Simulation summary

crystal & space group & system & method & result \\
\hline
LiYCl₄ & I4₁/a & - & the Bethe-Salpeter equation (on r²SCAN's bands) & BSE binding energy of the lowest singlet exciton 1.273 eV; energy of the first bright exciton relative to the lowest singlet exciton 0.000 meV; total oscillator strength f_tot of the first bright exciton 0.57 per nm³; singlet–triplet exchange splitting of the lowest exciton 80.1 meV \\
TiGe₂O₆ & R3 & - & the Bethe-Salpeter equation (on r²SCAN's bands) & BSE binding energy of the lowest singlet exciton 0.974 eV; energy of the first bright exciton relative to the lowest singlet exciton 0.000 meV; total oscillator strength f_tot of the first bright exciton 0.17 per nm³; singlet–triplet exchange splitting of the lowest exciton 183.3 meV \\
β-P₄S₅ & - & gap: HSE06 & the Bethe-Salpeter equation (on r²SCAN's bands) & BSE binding energy of the lowest singlet exciton 0.459 eV; energy of the first bright exciton relative to the lowest singlet exciton 28 meV; energy of the first non-dark singlet exciton relative to the lowest singlet 0.000 meV; total oscillator strength f_tot of the first bright exciton 0.28 per nm³; oscillator strength of the first bright exciton along its strongest polarization direction 0.8 per nm³; singlet–triplet exchange splitting of the lowest exciton 246.0 meV \\
SrHCl & P4/nmm & - & the Bethe-Salpeter equation (on r²SCAN's bands) & BSE binding energy of the lowest singlet exciton 0.534 eV; energy of the first bright exciton relative to the lowest singlet exciton 0.000 meV; energy of the first non-dark singlet exciton relative to the lowest singlet 0.000 meV; total oscillator strength f_tot of the first bright exciton 0.82 per nm³; oscillator strength of the first bright exciton along its strongest polarization direction 2.5 per nm³; singlet–triplet exchange splitting of the lowest exciton 402.8 meV \\
Ba₂SrCl₆ & Immm & gap: G0W0 & the Bethe-Salpeter equation (on r²SCAN's bands) & BSE binding energy of the lowest singlet exciton 0.995 eV; energy of the first bright exciton relative to the lowest singlet exciton 195 meV; total oscillator strength f_tot of the first bright exciton 0.34 per nm³; oscillator strength of the first bright exciton along its strongest polarization direction 1.0 per nm³; singlet–triplet exchange splitting of the lowest exciton 104.4 meV \\
Cs₂Ti₂O₅ & C2/m & - & the Bethe-Salpeter equation (on r²SCAN's bands) & BSE binding energy of the lowest singlet exciton 1.443 eV; energy of the first bright exciton relative to the lowest singlet exciton 0.000 meV; energy of the first non-dark singlet exciton relative to the lowest singlet 0.000 meV; total oscillator strength f_tot of the first bright exciton 0.14 per nm³; oscillator strength of the first bright exciton along its strongest polarization direction 0.4 per nm³; singlet–triplet exchange splitting of the lowest exciton 40.5 meV \\
ScGe2F7 & C2 & - & the Bethe-Salpeter equation (on r²SCAN's bands) & BSE binding energy of the lowest singlet exciton 1.488 eV; total oscillator strength f_tot of the first bright exciton 0.17 per nm³; singlet–triplet exchange splitting of the lowest exciton 1225.1 meV \\
SrSiHF₇ & P1 & gap: G0W0 & the Bethe-Salpeter equation (on r²SCAN's bands) & BSE binding energy of the lowest singlet exciton 1.765 eV; energy of the first bright exciton relative to the lowest singlet exciton 489 meV; energy of the first non-dark singlet exciton relative to the lowest singlet 229 meV; total oscillator strength f_tot of the first bright exciton 0.32 per nm³; oscillator strength of the first bright exciton along its strongest polarization direction 1.0 per nm³ \\
rock-salt SrO & Fm-3m & - & the Bethe-Salpeter equation (on r²SCAN's bands) & BSE binding energy of the lowest singlet exciton 0.517 eV; energy of the first bright exciton relative to the lowest singlet exciton 8 meV; total oscillator strength f_tot of the first bright exciton 4.33 per nm³; singlet–triplet exchange splitting of the lowest exciton 45.8 meV \\
CaNbO₂N & Cc & - & the Bethe-Salpeter equation (on r²SCAN's bands) & BSE binding energy of the lowest singlet exciton 0.398 eV; energy of the first bright exciton relative to the lowest singlet exciton 112 meV \\
Na₂AgBr₃ & P3̄m1 & gap: HSE06 & the Bethe-Salpeter equation (on r²SCAN's bands) & BSE binding energy of the lowest singlet exciton 0.480 eV; singlet–triplet exchange splitting of the lowest exciton 52.6 meV \\
KBO₂ & R3̄c & gap: G0W0 & the Bethe-Salpeter equation (on r²SCAN's bands) & BSE binding energy of the lowest singlet exciton 1.204 eV; energy of the first bright exciton relative to the lowest singlet exciton 566 meV; energy of the first non-dark singlet exciton relative to the lowest singlet 552 meV; total oscillator strength f_tot of the first bright exciton 0.54 per nm³; oscillator strength of the first bright exciton along its strongest polarization direction 0.8 per nm³; singlet–triplet exchange splitting of the lowest exciton 71.7 meV \\